Simulation summary

Task: estimate the r²SCAN result for monoclinic Nb₆C₅.
Answer: resistivity ρ at 300 K 35.0 μΩ cm

Q: What does HSE06+BSE give for NaMgAsO4 [I-4]?
A: The electron–hole binding energy of the lowest direct excitonic state is 1.789 eV, the lowest optically allowed excitonic transition energy is 5.082 eV and the n at 589 nm including e–h interaction is 1.662.

Task: estimate the r²SCAN result for LaYGa₂Al₂ [P-3m1].
Answer: bare intraband plasma frequency ħω_p 4.02 eV, minimum unscreened plasma energy over polarizations 3.50 eV, energy of the lowest-lying plasmon 13.29 eV, α_s (opaque sample) 50 %, visible light transmission (VLT) through a 10 nm film 29 % and hyperbolic window width 0.00 eV

Q: What does r²SCAN give for Bi3NbO7 [C2221] (remark: has imaginary modes)?
A: The clamped-ion dielectric permittivity ε(∞) is 6.34, the optical refractive index is 2.52, the birefringence δ is 0.059, the sub-bandgap reflectance is 0.186, the electronic polarizability volume is 25.0 Å³ per formula unit and the frequency of the highest polar LO mode is 829 cm⁻¹.

Task: estimate the r2SCAN+rVV10 result for PdNiB₂ [Pmn2₁].
Answer: DOS within ~0.2 eV of E_F 0.359 states/eV per atom

Task: estimate the r²SCAN result for Al on Si's site next to F on O's site in Si2N2O [Cmc21].
Answer: metastable acceptor ionization energy (0/-) 4.85 eV and metastable trap level E_t − E_v (-/2-) 3.49 eV

Q: What does r²SCAN give for KSn₂(PO₄)₃ [R-3] (at 600 K)?
A: The κ_lat (a axis) is 1.1 W/(m K), the LTC along the b-axis is 1.1 W/(m K) and the lattice thermal conductivity along the c axis is 1.1 W/(m K).

Task: estimate the r²SCAN result for La₃TaO₇ [P-1] (at 600 K).
Answer: upper cut-off frequency enclosing 50% of the integrated spectral thermal conductivity κ(ω) 56 cm⁻¹ and upper cut-off frequency enclosing 90% of the integrated spectral thermal conductivity κ(ω) 204 cm⁻¹

Task: estimate the r²SCAN result for Ca5Ge3O11 [P-1].
Answer: stiffness matrix element C44 25.2 GPa, stiffness matrix element C55 34.0 GPa, stiffness matrix element C66 46.5 GPa, stiffness matrix element C14 -10.1 GPa, stiffness matrix element C15 -2.6 GPa and stiffness matrix element C16 11.2 GPa

Task: estimate the r²SCAN result for MgNb₂O₆ [P2₁/c] (at 300 K).
Answer: 3rd-order/2nd-order force ratio in percent for thermal displacements with classical statistics 14, percent of heat-carrying phonon scattering due to four-phonon processes 5 and coherences' conductivity κ_C as a percentage of total lattice thermal conductivity 10

Q: What does r2SCAN+U give for LiNi₁₆IrO₁₈ [P312]?
A: The cell volume per atom is 9.2 Å^3/atom.

Q: What does r2SCAN+rVV10 give for MnTaNb₂S₆ [P2₁]?
A: The enthalpy of formation is -1.20 eV per atom.

Q: What does PBEsol+D3 give for C₇H₉N [Fdd2] (at 2 GPa)?
A: The computed smallest direct gap is 3.904 eV.

Task: estimate the r²SCAN result for Y₃IrAu₂ [P4/mmm].
Answer: enthalpy of formation -0.90 eV per atom

Q: What does r2SCAN + SOC give for BaCaZnP2 [Cmc21] (remark: The undoped crystal's own electrons and holes change the coefficient by 10 μV/K or more up to 10¹⁸ per cm³ at 900 K, and the second set's often at heavier doping and lower temperature too. Those values hang on the gap, and on giving electrons and holes the same relaxation time. r2SCAN usually makes a gap too narrow. HSE06 gives these bands a gap of 1.18 eV)?
A: The undoped conductivity σ divided by scattering time τ at 600 K is 0.0012 ×10¹⁸ per Ω m s and the undoped conductivity σ divided by scattering time τ at 900 K is 0.037 ×10¹⁸ per Ω m s.

Q: What does r2SCAN + SOC give for holes in Pt₃Ga₇ [Im-3m] (remark: The undoped crystal's own electrons and holes change the coefficient by 10 μV/K or more up to 10²¹ per cm³ at 300 K, up to 10²¹ at 600 K and up to 10²¹ at 900 K, and the second set's often at heavier doping and lower temperature too. Those values, of which some even have their sign reversed, hang on the overlap, and on giving electrons and holes the same relaxation time. HSE06 gives these bands no gap)?
A: The 900 K Seebeck coefficient when doped to 1e+18 carriers per cubic centimeter is -1 μV/K, the 900 K Seebeck coefficient when doped to 1e+19 carriers per cubic centimeter is -1 μV/K, the 900 K Seebeck coefficient when doped to 1e+20 carriers per cubic centimeter is -1 μV/K and the 900 K Seebeck coefficient when doped to 1e+21 carriers per cubic centimeter is -4 μV/K.

Q: What does r²SCAN give for DyFeC₂ [Amm2]?
A: The net magnetic moment excluding 4f moments is 0.00 μB per formula unit.

Task: estimate the r²SCAN result for Pd₁₂PtAu₃ [P4/mmm].
Answer: g(E_F) 1.10 per eV per atom

Task: estimate the GGA-PBEsol result for MgY2Se4 [Aem2].
Answer: volumetric mass density 3.897 g/cm³, mean NN distance 2.633 angstrom, length of lattice vector a 8.291 angstrom, lattice constant b 8.471 angstrom and c 12.57 angstrom

Q: What does r²SCAN give for gallium-vacancy-assisted migration of gallium-site silicon in zinc-blende GaAs (2- charge state) (remark: this method missed its lab check)?
A: The 3D migration barrier is 2.47 eV.

Task: estimate the r2SCAN+rVV10 with HSE06 band edges result for the BaSiO₃(001) (P2₁2₁2₁)/SnO₂(100) (P4₂/mnm) interface, fit 2.
Answer: valence band offset E_v(BaSiO₃) − E_v(SnO₂) -0.630 eV and conduction band offset E_c(BaSiO₃) − E_c(SnO₂) 2.98 eV

Task: estimate the r²SCAN result for YTc2 [P63/mmc].
Answer: 4d orbital population per Y atom (occupied states) 2.1, DOS-weighted average of E − E_F over occupied Y 4d states -2.05 eV, 4d orbital population per Tc atom (occupied states) 6.1 and DOS-weighted average of E − E_F over occupied Tc 4d states -2.37 eV

Q: What does WC give for Si3Ge2Sn [P1]?
A: The computed occupied-unoccupied gap is 0.033 eV.

Q: What does r²SCAN give for ScPt₂In [P4/mmm]?
A: The bare intraband plasma frequency ħω_p is 5.13 eV, the minimum unscreened plasma energy over polarizations is 1.82 eV, the energy of the lowest-lying plasmon is 11.96 eV, the plasmonic quality factor −ε_1/ε_2 at 633 nm is 0.02, the α_s (opaque sample) is 42 % and the visible light transmission (VLT) through a 10 nm film is 22 %.

Task: estimate the r²SCAN result for Ag₅Au₃S₄ [P1].
Answer: Pugh's ratio B/G 4.32, longitudinal sound velocity 2.26 km/s, transverse wave speed c_T 0.95 km/s, average acoustic velocity 1.08 km/s, Debye temp. 113 K and κ_L,min 0.29 W/(m K)

Task: estimate the r2SCAN+rVV10 result for K3SnCl6 [R-3].
Answer: computed SOC-corrected minimum direct gap 1.46 eV

Task: estimate the HSE result for SrAgPtSi₂ [I-4m2] (remark: without LO-TO splitting).
Answer: ω_max(Γ) 344 cm⁻¹

Q: What does GGA-PBEsol give for In₃Al₂P₅ [I-4m2] (-1% biaxial strain in the (001) plane)?
A: The lowest zone-centre optic mode frequency (negative when imaginary) is 54.60 cm⁻¹.

Q: What does r²SCAN give for ScHf₃Zr₃ [P6₃/m]?
A: The C_abs/V of a small sphere in water (400–700 nm) is 12 μm²/μm³ and the C_abs/V of a small sphere in water (700–1350 nm) is 4.6 μm²/μm³.

Q: What does r2SCAN+U and HSE06 give for K₂Mn(SeO₄)₂·2H₂O [P-1]?
A: The clamped-ion dielectric permittivity ε(∞) is 2.48, the ionic contribution to the dielectric constant is 3.80, the optical refractive index is 1.57, the birefringence δ is 0.087, the sub-bandgap reflectance is 0.050 and the electronic polarizability volume is 19.2 Å³ per formula unit.

Q: What does r²SCAN give for BaTiGe₃O₉ [P-6c2]?
A: The enthalpy of formation is -2.40 eV per atom.

Q: What does r²SCAN give for FeCu₃ [Cmcm]?
A: The computed band gap is 0.00 eV.